Computed values

With r2SCAN, we obtain for Li on Zn's site in amorphous ZnSnO3 (mean over sites, Fermi level at the valence band's top, against bcc Li and hcp Zn) (remark: the same calculation in HSE06 failed its lab check; a learned potential made the glass) a formation energy (charge 0) of 0.36 eV and a formation energy (charge -1) of 0.54 eV. Calculations on a vanadium dopant on a La site in La<sub>40</sub>O<sub>60</sub> glass (averaged over sites, E<sub>F</sub> = E<sub>VBM</sub>, chemical potentials from bcc V and dhcp La) with r2SCAN (remark: the same calculation in HSE06 failed its lab check; a learned potential made the glass) yield a formation energy (charge +2) of -2.19 eV, a formation energy (charge +1) of -0.09 eV, a formation energy (charge 0) of 2.62 eV and a formation energy (charge -1) of 5.88 eV. With r2SCAN, we obtain for a Schottky pair in rock-salt calcium sulfide (remark: not checked against measurements) a formation energy (far apart and fully charged) of 5.53 eV. Calculations on V<sub>O</sub><sup>0</sup> (on the site with bonds of Hf 2.04, Hf 2.14, Zr 2.17 Å) in ordered ferroelectric HZO (q = 0) with CCSD(T) embedded in RPA+ (remark: this method missed its lab check) yield a formation energy (against half a free O2 molecule) of 6.99 eV. With r2SCAN, we obtain for C<sub>Si</sub> in Si<sub>40</sub>N<sub>40</sub>O<sub>20</sub> glass (mean of the sampled sites, Fermi energy at the valence band edge, relative to graphite and silicon) (remark: the same calculation in HSE06 failed its lab check in oxides; a learned potential made the glass) a formation energy (charge +1) of 5.39 eV, a formation energy (charge 0) of 5.48 eV, a formation energy (charge -1) of 8.22 eV and a formation energy (charge -2) of 10.28 eV. With r2SCAN, we obtain for interstitial H in amorphous Al3O3N (mean over sites, Fermi level at the valence band's top, against H2 molecules) (remark: the same calculation in HSE06 failed its lab check in oxides; a learned potential made the glass) a formation energy (charge +1) of -1.68 eV, a formation energy (charge 0) of 2.05 eV and a formation energy (charge -1) of 3.23 eV. Calculations on Be<sub>Al</sub> in Hf<sub>12.5</sub>Al<sub>25</sub>O<sub>62.5</sub> glass (site average, E<sub>F</sub> = 0 at the VBM, chemical potentials from bulk hcp Be and fcc Al) with r2SCAN (remark: the same calculation in HSE06 failed its lab check; a learned potential made the glass) yield a formation energy (charge 0) of 3.80 eV and a formation energy (charge -1) of 4.12 eV. With HSE06, we obtain for Cl<sub>O</sub> in La<sub>18.18</sub>Si<sub>18.18</sub>O<sub>63.64</sub> glass (averaged over sites, E<sub>F</sub> = E<sub>VBM</sub>, relative to Cl<sub>2</sub> and O<sub>2</sub> molecules) (remark: this method failed its lab check; a learned potential made the glass) a formation energy (charge +1) of -0.94 eV. Calculations on W<sub>Ti</sub> in Ti<sub>33.33</sub>O<sub>66.67</sub> glass (site average, Fermi energy at the valence band edge, referenced to body-centred cubic W and hexagonal ω-Ti) with r2SCAN (remark: the same calculation in HSE06 failed its lab check; a learned potential made the glass) yield a formation energy (charge +2) of -1.24 eV, a formation energy (charge +1) of 1.46 eV, a formation energy (charge 0) of 4.39 eV and a formation energy (charge -1) of 7.26 eV. With r2SCAN, we obtain for interstitial Li in amorphous Si3N4 (mean over sites, Fermi level at the valence band's top, against bcc Li) (remark: the same calculation in HSE06 failed its lab check in oxides; a learned potential made the glass) a formation energy (charge +1) of -2.57 eV and a formation energy (charge 0) of -0.37 eV.